Computed values

Compound, Space group, System, Functional, Magnetic moment [μB per atom]
NaFe3(SO4)2(OH)6, C2, -, r2SCAN+U, 0.0
Fe3GaZn2, P6/mmm, on the lattice of Fe3GaSn2, LDA, 0.0
Hf2TiPd, P4/mmm, -, r2SCAN, 0.0
TmZnIn, P63/mmc, -, optPBE-vdW, 0.4
MgV5O12, C2, -2% uniaxial strain along [100], r2SCAN, 0.2
Pu6In2C, Fm-3m, -, r2SCAN, 3.8
Ti2Fe2Ir2SnAl, P-4m2, -3% [110] uniaxial strain, SCAN+rVV10, 0.1
In2MoO6, P2/c, -, r2SCAN, 0.0
MnPd6Ag3, P21/m, -, r2SCAN, 0.0
MnReF6, R-3, -, r2SCAN+U, 0.2
Al3NTe3, C2221, -, r2SCAN+rVV10, 0.0
CoNiGa2, Cmcm, -, r2SCAN, 0.3